DFT results

We ran BLYP+D3(BJ) on GaAlNP in R3m and found that its mean atomic volume is 15.9 Å^3/atom.

We ran HSE06 hybrid DFT on CdCu$_{2}$SiSe$_{3}$S(11$\bar{2}$) in Cm (Cu-terminated, with S beneath, from the bulk band edges) and found that its surface electron affinity (EA) is 4.11 eV.

When barium erbium silver selenide (BaErAgSe$_{3}$) in Cmcm is calculated with r2SCAN+rVV10 shifted to the HSE06 gap, the refractive index at 589 nm for light polarized along a is 2.80, the index of refraction for b-polarized light (589 nm) is 2.72 and the index of refraction along c at a wavelength of 589 nm is 2.77.

When AgNa$_{2}$I$_{2}$Cl in Immm is calculated with DFT-LDA, the arithmetic mean of the Voigt and Reuss shear moduli is 11.18 GPa, the modulus of elasticity (Hill average) is 29.67 GPa, the Voigt-Reuss-Hill Poisson ratio ν$_{VRH}$ is 0.328, the v$_{L}$ (polycrystal) is 3.057 km/s, the polycrystalline transverse sound velocity is 1.548 km/s and the elastic Debye temperature θ$_{D}$ is 173.7 K.

When intermetallic TiRu$_{2}$Ni$_{3}$Al$_{4}$ in P4mm is calculated with r2SCAN meta-GGA, the lattice parameter a is 2.999 angstrom, the unit-cell parameter c is 14.16 angstrom, the crystal density is 6.964 g/cm³ and the average nearest-neighbor distance is 2.521 angstrom.

When cesium copper gold iodide (Cs$_{2}$Cu$_{2}$AuI$_{6}$) in C2/m is calculated with r2SCAN+rVV10 shifted to the HSE06 gap, the computed energy difference ΔE (absorption onset minus band gap) is 0.10 eV, the absorption threshold for vertical transitions at α = 10 μm⁻¹ is 0.77 eV and the photovoltaic efficiency limit of a 0.5 μm film from direct optical transitions is 20.2 %.

We ran r2SCAN meta-GGA on GeMoO$_{4}$ in P2$_{1}$3 and found that its magnetic moment per atom is 0.00 μB per atom.

When strontium lanthanum manganese oxide (Sr$_{4}$LaMn$_{5}$O$_{13}$) in P2/m is calculated with r2SCAN+U, the magnetic moment per atom is 0.52 μB per atom.

When C$_{13}$H$_{9}$BrN$_{2}$ in P$\bar{1}$ is calculated with r2SCAN+rVV10, the hole effective mass at 12° from the b axis is 0.64 mₑ, the m* of holes at 15° from the a-axis is 4.0 mₑ and the m$_{h}$ at 7° to the (001) plane normal is 16 mₑ.

When FeZr2S4 in Cm is calculated with r2SCAN meta-GGA, the C$_{46}$ is -17.9 GPa.

We ran r2SCAN+rVV10 on CsScGeS₃ in P2₁/m, No. 11 and found that its energy above the convex hull is 30 meV per atom, its cohesive energy is 4.54 eV/atom and its crystal density is 3.58 g/cm³.

We ran r2SCAN with HSE06 band edges on the HfH$_{2}$/ZnTe(001) interface (remark: this method failed its lab check) and found that its n-type barrier height is 0.85 eV and its p-type barrier height is 1.10 eV.